According to r2SCAN+rVV10, Ba2MgS3 [Pnma] has a S_vib(50 K) of 23.4 J/(mol K), a S_vib(100 K) of 70.2 J/(mol K), a S_vib(200 K) of 148.2 J/(mol K), a S_vib(298 K) of 201.6 J/(mol K), a S_vib(600 K) of 302.4 J/(mol K) and a S_vib(1000 K) of 378.0 J/(mol K). At the r2SCAN+rVV10 level, AsPO4 [Pnma] shows a S_vib(50 K) of 8.4 J/(mol K), a S_vib(100 K) of 28.2 J/(mol K), a S_vib(200 K) of 67.8 J/(mol K), a S_vib(298 K) of 102.6 J/(mol K), a S_vib(600 K) of 183.0 J/(mol K) and a S_vib(1000 K) of 252.6 J/(mol K).